DFT results

According to DFT-r2SCAN, ZrRhIr [P63/mmc] has a real dielectric function ε_1(633 nm) of 11 and an imaginary part of the dielectric function at 633 nm of 25. At the DFT-r2SCAN level, Ca2ZnGe2 [C2/m] shows a real dielectric function ε_1(633 nm) of 17 and an imaginary part of the dielectric function at 633 nm of 20. According to DFT-r2SCAN, ZnGa [P4/mmm] has a real dielectric function ε_1(633 nm) of -49 and an imaginary part of the dielectric function at 633 nm of 28. At the DFT-r2SCAN level, PtCuAgAu [P4mm] shows a real dielectric function ε_1(633 nm) of -11 and an imaginary part of the dielectric function at 633 nm of 17.